DFT results

crystal	method	remark	k_AF (T = 600 K) [W/mK]
amorphous Hf59Ta41 oxide	r2SCAN+rVV10	a learned potential made the glass; this method failed its lab check; its conductivities tend to be low	0.910